Simulation summary

| crystal | functional | remark | result |
|---|---|---|---|
| glassy Y16.4Hf16La9.7O31.9N26.1 | r²SCAN+rVV10 | a learned potential made the glass; this method failed its lab check; its conductivities tend to be low | thermal conductivity at 600 K from Allen-Feldman theory 0.835 W/(m·K) |
| amorphous Ge13Sb7Se80 | r²SCAN+rVV10 | a learned potential made the glass; this method failed its lab check; its conductivities tend to be low | thermal conductivity at 100 K from Allen-Feldman theory 0.122 W/(m·K); thermal conductivity at 150 K from Allen-Feldman theory 0.128 W/(m·K); thermal conductivity at 200 K from Allen-Feldman theory 0.130 W/(m·K); thermal conductivity at 250 K from Allen-Feldman theory 0.131 W/(m·K); thermal conductivity at 400 K from Allen-Feldman theory 0.132 W/(m·K); thermal conductivity at 500 K from Allen-Feldman theory 0.133 W/(m·K) |
| glassy HZO (Hf:Zr = 65:35) | r²SCAN+rVV10 | a learned potential made the glass; this method failed its lab check; its conductivities tend to be low | thermal conductivity at 100 K from Allen-Feldman theory 0.423 W/(m·K); thermal conductivity at 150 K from Allen-Feldman theory 0.590 W/(m·K); thermal conductivity at 200 K from Allen-Feldman theory 0.717 W/(m·K); thermal conductivity at 250 K from Allen-Feldman theory 0.808 W/(m·K); thermal conductivity at 400 K from Allen-Feldman theory 0.955 W/(m·K); thermal conductivity at 500 K from Allen-Feldman theory 1.00 W/(m·K) |
| amorphous Ge15Sb12Se47Te26 | r²SCAN+rVV10 | a learned potential made the glass; this method failed its lab check; its conductivities tend to be low | thermal conductivity at 600 K from Allen-Feldman theory 0.135 W/(m·K) |
| glassy Al22.5P6.3B5.2Si3O63.1 | r²SCAN+rVV10 | a learned potential made the glass; this method failed its lab check; its conductivities tend to be low | thermal conductivity at 100 K from Allen-Feldman theory 0.462 W/(m·K); thermal conductivity at 150 K from Allen-Feldman theory 0.691 W/(m·K); thermal conductivity at 200 K from Allen-Feldman theory 0.861 W/(m·K); thermal conductivity at 250 K from Allen-Feldman theory 0.985 W/(m·K); thermal conductivity at 400 K from Allen-Feldman theory 1.20 W/(m·K); thermal conductivity at 500 K from Allen-Feldman theory 1.27 W/(m·K) |
| amorphous Ga29In29Si29Zn13 oxide | r²SCAN+rVV10 | a learned potential made the glass; this method failed its lab check; its conductivities tend to be low | thermal conductivity at 100 K from Allen-Feldman theory 0.401 W/(m·K); thermal conductivity at 150 K from Allen-Feldman theory 0.520 W/(m·K); thermal conductivity at 200 K from Allen-Feldman theory 0.597 W/(m·K); thermal conductivity at 250 K from Allen-Feldman theory 0.649 W/(m·K); thermal conductivity at 400 K from Allen-Feldman theory 0.735 W/(m·K); thermal conductivity at 500 K from Allen-Feldman theory 0.763 W/(m·K) |
| amorphous Si33Ge17S50 | r²SCAN+rVV10 | a learned potential made the glass; this method failed its lab check; its conductivities tend to be low | thermal conductivity at 600 K from Allen-Feldman theory 0.262 W/(m·K) |
| glassy Hf26.5Al8.3Zr3O43.5N18.7 | r²SCAN+rVV10 | a learned potential made the glass; this method failed its lab check; its conductivities tend to be low | thermal conductivity at 600 K from Allen-Feldman theory 0.975 W/(m·K) |
| glassy Si38.7O29.4N31.9 | r²SCAN+rVV10 | a learned potential made the glass; this method failed its lab check; its conductivities tend to be low | thermal conductivity at 600 K from Allen-Feldman theory 1.49 W/(m·K) |
| glassy antimony-tellurium (43 at.% Sb and 57 at.% Te) | r²SCAN+rVV10 | a learned potential made the glass; this method failed its lab check; its conductivities tend to be low | thermal conductivity at 600 K from Allen-Feldman theory 0.161 W/(m·K) |
| glassy Zn32.7Si11.5O55.8 | r²SCAN+rVV10 | a learned potential made the glass; this method failed its lab check; its conductivities tend to be low | thermal conductivity at 600 K from Allen-Feldman theory 0.739 W/(m·K) |
| glassy Ti19.8Ge7.1Nb5.5O67.6 | r²SCAN+rVV10 | a learned potential made the glass; this method failed its lab check; its conductivities tend to be low | thermal conductivity at 600 K from Allen-Feldman theory 1.14 W/(m·K) |